compound & space group & case & functional & remark & result \\
\hline
AlGa2AsTe3 & Cm, No. 8 & holes & HSE06 + spin-orbit coupling & - & Seebeck coefficient S at T = 900 K and doping concentration 1e+18 cm⁻³ 163 μV/K; Seebeck coefficient S at T = 900 K and doping concentration 1e+19 cm⁻³ 419 μV/K; Seebeck coefficient S at T = 900 K and doping concentration 1e+20 cm⁻³ 239 μV/K; Seebeck coefficient S at T = 900 K and doping concentration 1e+21 cm⁻³ 67 μV/K \\
La4PTe3 & Cmmm & - & r2SCAN+rVV10 & - & resistivity × MFP, worst axis 35.3 ×10⁻¹⁶ Ω m² \\
Hg2Mg5Se7 & R3m, No. 160 & - & PET-OMat-S (machine-learned potential) & - & stiffness matrix element C44 13.54 GPa; Poisson's ratio (Voigt–Reuss–Hill average) 0.344; longitudinal acoustic velocity (polycrystalline average) 3.742 km/s; transverse elastic wave velocity in the polycrystal 1.825 km/s; ΘD (elastic) 201.0 K \\
NaCeO5P & C2/c, No. 15 & - & r2SCAN & - & r2SCAN gap without SOC 2.30 eV \\
Bi2MgTe4 & R-3m, No. 166 & [0001], [1-100] shear strain component = +1.2% & SevenNet-l3i5+D3(BJ) (machine-learned potential) & without LO-TO splitting & highest Γ-point phonon frequency 186 cm^-1 \\
Cr2O5 & Pmmn & - & r2SCAN+U+rVV10 & - & constant-volume specific heat capacity at 298 K 0.656 J/(g K) \\
V3Na5F14 & Cccm, No. 66 & - & r2SCAN+U & - & density 3.23 g/cm3 \\
AgNiSO4F & P-1, No. 2 & - & r2SCAN+U & - & TN 20 K; T_ord (mean field) 44 K; paramagnetic Curie–Weiss temperature -39 K; magnon bandwidth W 12 meV; spin-wave velocity along the fastest direction 5.7 km/s; lowest magnon velocity 1.6 km/s \\
ordered Mg0.5Zn0.5Te & Pmn21, No. 31 & - & r2SCAN+rVV10 & - & average Bader volume of Mg 7.5 Å³; average Bader volume of Zn 17.1 Å³; average Bader volume of Te 49.0 Å³ \\
alpha-AuTi & - & +2.4% axial strain along [001] at fixed cross-section & PBEsol & - & lowest optical phonon frequency at Γ (imaginary shown as negative) 98.04 cm^-1 \\
C-type Sc2O3 & - & complex formed by an interstitial hydrogen atom and a scandium monovacancy & r2SCAN & the host may rearrange around v_Sc–H_i(+2); the host may rearrange around v_Sc(+1) & binding energy (V(Sc)• + H(i)• → (V(Sc)-H(i))••, energy cost of separating the pair) 0.85 eV \\
SnAu2Ca3 & P4/mmm, No. 123 & - & r2SCAN & - & ΔEf -0.79 eV/atom \\
Pt7Mg & Fm-3m, No. 225 & - & r2SCAN & - & calculated band-gap energy 0.00 eV \\
Sn2InPd4Ca & R-3m, No. 166 & - & r2SCAN & - & K0 88 GPa \\
AlBi2Ca2BO8 & Cm, No. 8 & - & HSE06+BSE & - & binding energy Eb of the lowest-energy direct exciton 0.643 eV; photon energy of the first optically allowed exciton resonance 3.842 eV; refractive index at 589 nm including excitonic effects 2.193 \\
AsP3O9 & Cc, No. 9 & - & r2SCAN & - & hull distance 12 meV atom⁻¹; E_coh 4.96 eV/atom; density 3.12 g/cm3 \\